We ran r2SCAN on CaPt3S4 (Pm-3n) and found that its cell volume is 291.5 Å³ and its number of formula units Z is 2.

We ran PBEsol on the bismuth ruthenium iron oxide Bi<sub>3</sub>RuFe<sub>2</sub>O<sub>9</sub> (P-3m1, No. 164) (remark: doubtful) and found that its cell volume (15 atoms) is 174.5 Å³.

We ran PBEsol on CdTlN<sub>3</sub>O<sub>6</sub> (R3, No. 146) and found that its cell volume (hexagonal axes, 33 atoms) is 457.5 Å³.

We ran r2SCAN+rVV10 on CsBaTa<sub>3</sub>Ru<sub>8</sub>In<sub>2</sub>Sn<sub>5</sub> (Pmmm, No. 47) and found that its cell volume (20 atoms) is 376.4 Å³.

We ran r2SCAN on CrPt intermetallic (Pmma, No. 51) (remark: not the ground state; doubtful) and found that its cell volume (4 atoms) is 52.97 Å³.

When the indium aluminum arsenide In<sub>2</sub>Al<sub>3</sub>As<sub>5</sub> (I-4m2, No. 119) is calculated with PBEsol, the cell volume is 497.7 Å³ and the number of formula units Z is 2.

We ran OFR2 on the lanthanum gold oxide LaAuO<sub>2</sub> (P6<sub>3</sub>/mmc, No. 194) and found that its cell volume (8 atoms) is 151.7 Å³ and its volume per atom is 18.96 Å³.

When Ge<sub>3</sub>C (P3m1, No. 156) is calculated with GFN1-xTB (tight binding), the cell volume (Z = 1) is 74.22 Å³ and the volume per atom is 18.55 Å³.